{"formula": "H2ITb", "sg": "R-3m, #166", "xc": "r2SCAN+rVV10", "formation energy [eV/atom]": -1.08}
{"formula": "Y3Fe7Al2", "sg": "R-3m", "xc": "r²SCAN", "plasma frequency [eV]": 3.22, "rms Fermi velocity [×10⁵ m/s]": 3.21, "resistivity times mean free path [×10⁻¹⁶ Ω m²]": 18.4, "lowest plasma frequency [eV]": 2.75, "highest plasma frequency [eV]": 3.99, "resistivity times mean free path along best axis [×10⁻¹⁶ Ω m²]": 15.4}
{"formula": "HfN5Ti3Zr", "sg": "R3m, #160", "case": "neutral vacancy on the Hf sublattice, vs. pure elements, 40 atoms/cell", "xc": "r²SCAN", "formation energy [eV]": 2.24}
{"formula": "C2H2CuN3", "sg": "P-1, #2", "xc": "r2SCAN+rVV10", "mean Bader basin volume (Cu) [Å³]": 15.2, "mean Bader basin volume (C) [Å³]": 7.8, "mean Bader basin volume (N) [Å³]": 12.0, "mean Bader basin volume (H) [Å³]": 6.6}
{"formula": "CoMg6Sn2", "sg": "P-62m, #189", "case": "neutral Sn-on-Mg antisite defect (13-fold site), vs. pure elements, 27 atoms/cell", "xc": "PET-OMat-S (machine-learned potential)", "remark": "doubtful: a label or description may not fit the structure that was computed", "formation energy [eV]": 0.20}
{"formula": "Li3Pm2PrTe6", "sg": "C2/m, #12", "xc": "r2SCAN+rVV10 shifted to the HSE06 gap", "refractive index at 589 nm (perpendicular to the ab plane)": 3.14, "refractive index at 589 nm (along b)": 3.36, "refractive index at 589 nm (along a)": 3.36}
{"formula": "cubic ScAl3(111)/orthorhombic GeSe(100) stack", "xc": "r2SCAN+rVV10", "shortest distance across [Å]": 2.58, "interface dipole [eV]": 0.13}
{"formula": "Ge6V6Y", "sg": "P6/mmm, #191", "xc": "r²SCAN", "absorption of a small sphere in water (400 to 700 nm) [μm²/μm³]": 13, "absorption of a small sphere in water (700 to 1350 nm) [μm²/μm³]": 5.3}
{"formula": "Ba3InSe4Br", "sg": "I4/mcm", "case": "N on Se's site", "xc": "r2SCAN+rVV10 with HSE06 band edges", "emission width at 300 K (electron capture at charge 0) [eV]": 0.46}
{"formula": "Au2RhRu", "sg": "I-4m2, #119", "xc": "HSE", "formation energy [eV/atom]": 0.38}
{"formula": "HfScTi4", "sg": "P-6, #174", "xc": "HSE", "transverse speed of sound in a polycrystal [km/s]": 3.208, "elastic Debye temperature [K]": 396.4}
{"formula": "AgNPtSr2", "sg": "P4/mmm, #123", "xc": "r²SCAN", "interband ε2 (3 eV)": 7.5, "interband ε2 (5 eV)": 2.7}
{"formula": "B6Si", "sg": "Pm-3m, #221", "expt.": "B6Si (Pnnm): band gap = 0.5 eV (approximate)", "xc": "HSEsol", "calculated band gap [eV]": 0.49}
{"formula": "tetragonal Nb5Si3(110)/orthorhombic FeSi2(201) stack", "xc": "r2SCAN+rVV10", "remark": "this method failed a lab check: work of separation", "work of separation [J/m²]": 4.46}
{"formula": "Mg4Pt4Y3", "sg": "Immm, #71", "xc": "r²SCAN", "colour CIELAB (L*)": 83, "colour CIELAB (a*)": -1, "colour CIELAB (b*)": 9, "colour CIELAB (C*)": 9}
{"formula": "AuSbSe", "sg": "Pm, #6", "xc": "r²SCAN", "permittivity at 633 nm (ε1)": -2.2, "permittivity at 633 nm (ε2)": 20}